First-principles data

Task: estimate the DFT-r2SCAN result for B2Dy2Na2O10Te in No. 14.
Answer: vibrational entropy (50 K) 20 J/(mol K), vibrational entropy (100 K) 80 J/(mol K), vibrational entropy (200 K) 207 J/(mol K), vibrational entropy (298 K) 314 J/(mol K), vibrational entropy (600 K) 552 J/(mol K) and vibrational entropy (1000 K) 751 J/(mol K)

Task: estimate the r2SCAN+U result for F6PdV in No. 2.
Answer: vibrational entropy (50 K) 16.0 J/(mol K), vibrational entropy (100 K) 54.4 J/(mol K), vibrational entropy (200 K) 130.4 J/(mol K), vibrational entropy (298 K) 191.2 J/(mol K), vibrational entropy (600 K) 316.8 J/(mol K) and vibrational entropy (1000 K) 415.2 J/(mol K)